## Cu2VO3(PO4) [Cm]
GW (G₀W₀@r2SCAN) results
QP renormalization factor Z_VBM: 0.67
QP weight at the CBM: 0.65

## gamma-copper pyrovanadate
GW (G₀W₀@r2SCAN) results
QP renormalization factor Z_VBM: 0.68
QP weight at the CBM: 0.65

## Cu2ZnGeSe4 [I-4]
GW (G₀W₀@r2SCAN) results
QP renormalization factor Z_VBM: 0.67
QP weight at the CBM: 0.72

## NaLa(CO3)2 [Pmc21]
GW (G₀W₀@r2SCAN) results
QP renormalization factor Z_VBM: 0.79
QP weight at the CBM: 0.82

## CuGaOS [P2_1/c]
GW (G₀W₀@r2SCAN) results
QP renormalization factor Z_VBM: 0.70
QP weight at the CBM: 0.77

## BaLa2ZnO5 [I4/mcm]
GW (G₀W₀@r2SCAN) results
QP renormalization factor Z_VBM: 0.77
QP weight at the CBM: 0.82

## Ca2Cu3O5 [Cmmm]
GW (G₀W₀@r2SCAN) results
QP renormalization factor Z_VBM: 0.68
QP weight at the CBM: 0.66

## LaNb3O9 [C2/m]
GW (G₀W₀@r2SCAN) results
QP renormalization factor Z_VBM: 0.74
QP weight at the CBM: 0.79
calculated energy gap including spin-orbit interaction: 3.38 eV
lab value: LaNb3O9 (perovskite): band gap 3.22 eV

## CsUO3Cl [P2_1/m]
GW (G₀W₀@r2SCAN) results
QP renormalization factor Z_VBM: 0.73
QP weight at the CBM: 0.69